With DFT (r2SCAN), we obtain for Hf4C2TeS [P-6m2] an enthalpy of formation of -1.2 eV per atom. Calculations on Tl2Ge2Se5 [C2/c] with r2SCAN+rVV10 yield an enthalpy of formation of -0.4 eV per atom. Calculations on hexagonal cadmium telluride with r2SCAN+rVV10 yield an enthalpy of formation of -0.5 eV per atom. When CdTe (F-43m) is measured, the formation enthalpy is -92 kJ/mol (298 K). Calculations on Nb2GaAlCa2O10 [C2] with r2SCAN+D3(BJ) (remark: doubtful: it includes the strain energy of another functional's geometry) yield an enthalpy of formation of -3.0 eV per atom. Calculations on GaIn6 [C2/m] with DFT (r2SCAN) yield an enthalpy of formation of 0.0 eV per atom. Calculations on SnIn2MgN4 [Pmm2] with RPA@r2SCAN yield an enthalpy of formation of -0.1 eV per atom. Calculations on OsKOCl4 [C2/m] with r2SCAN+rVV10 yield an enthalpy of formation of -1.3 eV per atom. With PET-OMat-S (machine-learned potential), we obtain for Al6Ni5Pt [Cmmm] an enthalpy of formation of -0.7 eV per atom. With r2SCAN+rVV10, we obtain for RbGdAgTe3 [Cmcm] an enthalpy of formation of -1.1 eV per atom. With DFT (r2SCAN), we obtain for AgRbSeO4 [P6_3] an enthalpy of formation of -1.0 eV per atom. Calculations on CuLaBaSe3 [P2_1/m] with PET-MAD-S 1.6 (machine-learned potential) yield an enthalpy of formation of -1.9 eV per atom. Calculations on GaScLi2Br6 [R3] with r2SCAN+rVV10 yield an enthalpy of formation of -1.5 eV per atom.